DFT results

r2SCAN+U gives the nickel gallium fluoride NiGaF5 (space group P2_12_12) a largest atomic moment of 1.75 μB, a magnetisation of 0.00 T and a lead of parallel spins over the best other order of -16 meV per magnetic atom.
DFT-HSE06 gives Cs4ZnGe2O7 (space group P-1) a calculated least direct gap of 4.17 eV and a calculated band gap with spin-orbit coupling of 4.02 eV.
DFT-r2SCAN gives intermetallic Ca5AgAl2 (space group I4/mcm) a states at the Fermi level per eV per atom of its element (Ca 3d) of 0.52, a states at the Fermi level per eV per atom of its element (Ag 4d) of 0.018 and a states at the Fermi level per eV per atom of its element (Al 3p) of 0.91.
r2SCAN+SOC predicts that CB electrons in antifluorite dilithium oxide has a Seebeck coefficient at 900 K (doping 1e+18 per cm³) of -652 μV/K, a Seebeck coefficient at 900 K (doping 1e+19 per cm³) of -454 μV/K, a Seebeck coefficient at 900 K (doping 1e+20 per cm³) of -260 μV/K and a Seebeck coefficient at 900 K (doping 1e+21 per cm³) of -100 μV/K.
DFT-r2SCAN gives TiCoGe (space group P-62m) a unscreened plasma energy of free electrons of 1.84 eV, a least unscreened plasma energy over polarisations of 0.69 eV, a lowest plasmon of 18.84 eV, a sunlight absorbed by an opaque piece of 46 %, a daylight through a 10 nm film of 14 % and a width of hyperbolic range of 0.06 eV.
r2SCAN+U with 4 eV on Co gives a zinc-blende cobaltous oxide(110) slab (space group F-43m) (on: cation, u: Co 4) an adsorption energy of CO on a metal or metalloid ion of -0.83 eV, an adsorption energy of H2O on a metal or metalloid ion of -1.29 eV and an adsorption energy of CO on a metal or metalloid ion less that of H2O of 0.46 eV.
DFT-r2SCAN gives intermetallic Zr2Ir3Al (space group P6_3/mmc) a mean Bader charge (Zr) of 1.68 e, a mean Bader charge (Ir) of -1.79 e and a mean Bader charge (Al) of 2.02 e.
r2SCAN+rVV10 predicts that melt-quenched amorphous boron silicon aluminum zinc oxide (Si/(B+Si+Al+Zn) = 0.22, Al/(B+Si+Al+Zn) = 0.16, Zn/(B+Si+Al+Zn) = 0.1) (remark: a learned potential made the glass) has an electronic dielectric constant of 2.33 and a static dielectric constant of 5.05.
PET-OMat-S (machine-learned potential) gives ordered AlAs0.25Sb0.75 (space group Pmm2) a shear modulus (Hill average) of 30.21 GPa, a Young's modulus (Hill average) of 76.01 GPa, a Poisson's ratio (Hill average) of 0.258, a Vickers hardness (empirical estimate) of 4.562 GPa, a longitudinal speed of sound in a polycrystal of 4.810 km/s and a transverse speed of sound in a polycrystal of 2.747 km/s.
r2SCAN+rVV10 gives C12H12CoS (space group C2) an energy above hull of 180 meV/atom, a cohesive energy of 4.95 eV/atom and a density of 1.65 g/cm³.
DFT-r2SCAN gives the 119Sn Mössbauer spectrum of Ti4TaNi5Sn5 (space group R3m) a mean isomer shift against CaSnO3 or SnO2 of 1.48 mm/s.
DFT-r2SCAN gives ScPt7Ge2 (space group I4/mmm) a density of 15.89 g/cm³, an energy above competing phases of 14 meV/atom, a cohesive energy of 5.86 eV/atom and a states at Fermi level of 0.27 per eV per atom.